Computed values

compound, space group, functional, result
BaSrBiTaO6, Cm, PBEsol, unit-cell volume (Z = 2) 301.3 Å³
Mn5Fe, Cm, r²SCAN, unit-cell volume 123.6 Å³; number of formula units Z 2
ScAuCd, P4/mmm, TM, unit-cell volume (Z = 2) 115.4 Å³
Mg2VO4, C2/m, r²SCAN, unit-cell volume (Z = 2) 158.9 Å³; volume per atom 11.35 Å³
SiSn, I-4m2, r²SCAN+rVV10, unit-cell volume (4 atoms) 85.62 Å³
Cu6SbSn, P-6m2, r²SCAN, unit-cell volume (Z = 1) 114.2 Å³; volume per atom 14.27 Å³
SrTiPt2Al, I-4m2, r²SCAN, unit-cell volume (10 atoms) 202.3 Å³
Rb2MnBr5, I4mm, r²SCAN+U+rVV10, unit-cell volume 555.0 Å³; number of atoms in the cell 16; volume per atom 34.69 Å³